Calculations on Sr2NiFeO6 (Fm-3m) with r2SCAN+U yield a number of electrons in occupied 3d states per Ni atom of 8.0, a DOS-weighted average of E − E_F over occupied Ni 3d states of -3.58 eV, a number of electrons in occupied 3d states per Fe atom of 5.6, a DOS-weighted average of E − E_F over occupied Fe 3d states of -5.66 eV, a number of electrons in occupied 2p states per O atom of 5.1 and a DOS-weighted average of E − E_F over occupied O 2p states of -2.26 eV.
Calculations on Ti₃Nb₃Pt₂ (Pmm2) with DFT (PBEsol) yield a lowest Γ-point phonon frequency excluding acoustic modes (imaginary reported as negative) of 105.4 cm⁻¹, a λ of 0.291 and a mean free path of electrons at room temperature of 5.851 nm.
Calculations on CaCr₂Se₄ (P2/m) with DFT (r2SCAN) yield a magnetisation μ_0M of 0.44 T.
With r2SCAN+rVV10 with HSE06 band edges, we obtain for a silicon monovacancy in Ag₂CdSiTe₂Se₂ (C2) (optimal growth conditions for forming the defect) an E_f(q = +2, E_F = E_VBM) of 1.37 eV, an E_f(q = +1, E_F = E_VBM) of 2.23 eV, an E_f(q = 0, E_F = E_VBM) of 2.07 eV, an E_f(q = -2, E_F = E_VBM) of 3.94 eV and an E_f(q = -3, E_F = E_VBM) of 5.29 eV.
With r2SCAN+rVV10, we obtain for a-Si₃₉C₂₉N₁₄H₁₈ (at.%, ρ = 1.949 g/cm³) (remark: a learned potential made the glass) a Young's modulus of elasticity of 118.806 GPa, an average distance between bonded atoms of 1.869 Å, a formation energy of -0.129 eV atom⁻¹ and a pressure (p) of -5.602 GPa.
With DFT (PBEsol), we obtain for rock-salt SrO (Fm-3m) a low-frequency dielectric constant of 20. In experiments on SrO (Fm-3m), the static permittivity is 13.
With r2SCAN+rVV10, we obtain for Cu(C3H4O3N)2·2H2O (P-1) a hole eff. mass (4° from a) of 8.8 m₀ and a m_h* (9° from b*) of 48 m₀.
With DFT (r2SCAN), we obtain for KCaHfSbO₆ (F4̄3m) an energy above the hull (EAH) of 37 meV/atom, a cohesive energy (E_coh) of 5.57 eV atom⁻¹, a density ρ of 6.07 g/cm^3 and a formation energy with SOC of -2.677 eV atom⁻¹.
Calculations on Co₃OF₅ (P1̄) with r2SCAN+U yield a modulus of rigidity (G) of 40.4 GPa, a Young's modulus of elasticity of 109 GPa, a Poisson's ratio ν of 0.35, a density ρ of 4.71 g/cm^3, a bulk modulus (K) of 121 GPa and a universal elastic anisotropy index of 2.8.
With r2SCAN+U+rVV10, we obtain for V₃OF₁₁ (P1) a ΔE_f of -2.9 eV atom⁻¹.
With DFT (r2SCAN), we obtain for PdIrF₆ (P3̄1c) a distance between the nearest iridium and fluorine atoms of 1.94 Å and a distance between the nearest palladium and fluorine atoms of 2.18 Å.
Calculations on NiFeTeO₆ (P4₂nm) with r2SCAN+U yield a principal component of the electric field gradient at the tellurium site of 6.41 ×10²¹ V/m² and a quadrupole asymmetry parameter for tellurium of 0.78.